r²SCAN+rVV10 with HSE06 band edges predicts that Sb on Te's site in LaSb3Te6 (P21/m) (site 2e at 0.13 0.25 0.48, in the growth that favours it most) has a formation energy (charge 0, Fermi level at VBM) of 0.66 eV and a formation energy (charge -1, Fermi level at VBM) of 0.66 eV. r²SCAN+rVV10 with HSE06 band edges predicts that a native selenium interstitial (Se_i) in ordered GeTe0.5Se0.5 (#160) (under the most favorable growth conditions for the defect) (remark: further charges may be stable) has a formation energy (charge 0, Fermi level at VBM) of 1.02 eV, a formation energy (charge -1, Fermi level at VBM) of 1.03 eV and a formation energy (charge -2, Fermi level at VBM) of 1.07 eV. r²SCAN with HSE06 band edges predicts that substitutional cobalt on the hafnium site (CoHf) in hafnium(IV) nitride (#12) (4i, frac. coords. 0.23 0 0.73, growth conditions minimizing the defect's E_form) (remark: further charges may be stable) has a formation energy (charge +2, Fermi level at VBM) of 3.03 eV, a formation energy (charge +1, Fermi level at VBM) of 3.64 eV, a formation energy (charge 0, Fermi level at VBM) of 4.10 eV, a formation energy (charge -1, Fermi level at VBM) of 4.96 eV and a formation energy (charge -2, Fermi level at VBM) of 6.49 eV. r²SCAN with HSE06 band edges gives Si on Zr's site in reidite (ZrSiO4) (I41/a) (in the growth that favours it most) (remark: further charges may be stable) a formation energy (charge +2, Fermi level at VBM) of 1.62 eV, a formation energy (charge 0, Fermi level at VBM) of 4.71 eV, a formation energy (charge -1, Fermi level at VBM) of 9.21 eV and a formation energy (charge -2, Fermi level at VBM) of 14.16 eV. r²SCAN+rVV10 with HSE06 band edges gives the antimony vacancy (VSb) in HgGa4Sb4Te (#160) (Wyck. 3a, frac. coords. 0 0 0.05, most defect-favoring growth limit) (remark: further charges may be stable) a formation energy (charge +1, Fermi level at VBM) of 1.87 eV, a formation energy (charge 0, Fermi level at VBM) of 1.75 eV, a formation energy (charge -1, Fermi level at VBM) of 1.85 eV, a formation energy (charge -2, Fermi level at VBM) of 2.50 eV and a formation energy (charge -3, Fermi level at VBM) of 3.46 eV. r²SCAN+rVV10 with HSE06 band edges gives hydrogen in an interstitial position (H_i) in ordered Mg0.5Zn0.5Se (#26) (under the most favorable growth conditions for the defect) a formation energy (charge +1, Fermi level at VBM) of 0.45 eV and a formation energy (charge -1, Fermi level at VBM) of 3.91 eV. r²SCAN with HSE06 band edges predicts that antisite sulfur on the cadmium sublattice (SCd) in Cd2ZnS3 (#44) (under the most favorable growth conditions for the defect) has a formation energy (charge +3, Fermi level at VBM) of 1.83 eV, a formation energy (charge +2, Fermi level at VBM) of 1.25 eV, a formation energy (charge +1, Fermi level at VBM) of 1.39 eV, a formation energy (charge 0, Fermi level at VBM) of 1.97 eV, a formation energy (charge -1, Fermi level at VBM) of 4.02 eV and a formation energy (charge -2, Fermi level at VBM) of 5.82 eV. r²SCAN with HSE06 band edges gives substitutional nitrogen on the oxygen site (NO) in SrAl2Sb2O7 (#155) (Wyckoff site 18f, x = -0.0, y = 0.61, z = 0.07, optimal growth conditions for forming this defect) a formation energy (charge +1, Fermi level at VBM) of 3.38 eV, a formation energy (charge 0, Fermi level at VBM) of 3.50 eV and a formation energy (charge -1, Fermi level at VBM) of 5.54 eV. r²SCAN with HSE06 band edges predicts that hydrogen in an interstitial position (H_i) in NaBaP3O9 (#19) (under the most favorable growth conditions for the defect) has a formation energy (charge +1, Fermi level at VBM) of -2.35 eV and a formation energy (charge -1, Fermi level at VBM) of 5.60 eV. r²SCAN with HSE06 band edges predicts that a native selenium interstitial (Se_i) in LaCuSe2 (#14) (under the most favorable growth conditions for the defect) (remark: further charges may be stable) has a formation energy (charge +2, Fermi level at VBM) of 2.46 eV, a formation energy (charge +1, Fermi level at VBM) of 1.82 eV, a formation energy (charge 0, Fermi level at VBM) of 1.53 eV and a formation energy (charge -2, Fermi level at VBM) of 4.42 eV. r²SCAN with HSE06 band edges predicts that substitutional zirconium on the scandium site (ZrSc) in xenotime-type scandium arsenate (under the most favorable growth conditions for the defect) (remark: further charges may be stable) has a formation energy (charge +1, Fermi level at VBM) of -3.28 eV. r²SCAN with HSE06 band edges predicts that the sulfur vacancy (VS) in Ag2HgGeS4 (#7) (Wyck. 2a, frac. coords. 0.37 0.33 0.27, most defect-favoring growth limit) has a formation energy (charge +2, Fermi level at VBM) of -0.11 eV.